Calculated properties

compound & space group & system & method & remark & result \\
\hline
Sn2SbSe6 & C2/m & - & r²SCAN+rVV10 & - & density of electronic states at ε_F 0.20 per eV per atom \\
Pu2NSCl2 & Pmc21 & - & r²SCAN+rVV10 & - & N spin moment magnitude (with SOC) 0.25 Bohr magnetons; total spin magnetic moment with spin-orbit coupling 8.68 μB per formula unit \\
GaSiO₃ & P3̄1m & hole carriers & HSE06 with spin–orbit coupling & - & maximum PF/τ at 300 K 8.7 ×10¹⁰ W/(m K² s); maximum PF/τ at 600 K 28 ×10¹⁰ W/(m K² s); maximum PF/τ at 900 K 49 ×10¹⁰ W/(m K² s) \\
Na₂ScRuO₆ & P4/mmm & 33% unlike-species pairs, P4/mmm ordering & PBEsol+DMFT & - & largest screened d-shell local moment in the paramagnetic phase 0.635 Bohr magnetons; highest instantaneous on-site magnetic moment of the d electrons 1.746 Bohr magnetons; effective mass enhancement 1.271 \\
LaGaSe3 & C2/m & - & r²SCAN+rVV10 shifted to the HSE06 gap & - & long-wavelength refractive index 2.73; high-frequency dielectric constant 7.47; n at 589 nm 3.02; long-wavelength refractive-index anisotropy 0.142; birefringence at 589 nm 0.192; direct absorption onset at α = 1 μm⁻¹ 2.44 eV \\
Ba4HfO6 & R-3c & holes & r²SCAN with spin–orbit coupling & - & 300 K Seebeck coefficient when doped to 1e+18 carriers per cubic centimeter 550 μV K⁻¹; 300 K Seebeck coefficient when doped to 1e+19 carriers per cubic centimeter 355 μV K⁻¹; 300 K Seebeck coefficient when doped to 1e+20 carriers per cubic centimeter 178 μV K⁻¹; 300 K Seebeck coefficient when doped to 1e+21 carriers per cubic centimeter 76 μV K⁻¹ \\
C₂₂H₂₀N₂O₃ & P1 & - & r²SCAN+rVV10 & - & 2p-projected electron count per C site in the occupied bands 2.8; occupied C 2p band center relative to the valence band maximum -5.01 eV; 1s-projected electron count per H site in the occupied bands 0.7; occupied H 1s band center relative to the valence band maximum -5.93 eV; 2p-projected electron count per O site in the occupied bands 4.3; occupied O 2p band center relative to the valence band maximum -4.58 eV \\
Ca2MnIr3Ga4 & P-4m2 & - & r2SCAN & - & log-log slope of magnetic moment versus volume 0.51; bulk modulus under hydrostatic loading 108 GPa \\
VRh₃(100)/Ba₂In₂O₅(100) & - & - & r²SCAN+rVV10 & - & shortest interatomic distance across the interface 1.67 Å; interface dipole potential step ΔV 0.790 eV \\
a-Zr₁₈.₁₈Al₁₈.₁₈O₆₃.₆₄ & - & Na in an interstitial position (Naᵢ), site-averaged, E_F at the VBM, referenced to bcc Na & r2SCAN & the same calculation in HSE06 failed its lab check; a learned potential made the glass & E_form for charge state +1 -3.44 eV; E_form for charge state 0 0.19 eV \\
Y₃ScO₆ & R3̄ & - & HSE06 & - & lattice contribution to the a-axis thermal conductivity at 300 K (HSE06 + BTE) 12.59 W/m-K; κ_lat along the b axis at 300 K from the phonon Boltzmann equation in HSE06 12.59 W/m-K; c-axis κ_l at T = 300 K obtained by solving the BTE at the HSE06 level 11.40 W/m-K; HSE06 BTE mean free path Λ_50 at 50% thermal conductivity accumulation at 300 K 93.3 nm; isotopically pure mean κ_L at 300 K (HSE06, BTE) 12.20 W/m-K; four-phonon scattering fraction for heat-carrying phonons at 300 K (BTE, HSE06) 2.0 % \\
ZrPt₂In & P4/mmm & - & r²SCAN+SOC & doubtful: it includes the strain energy of another functional's geometry & energy relative to the Fm3̄m ordering 148.0 meV/atom \\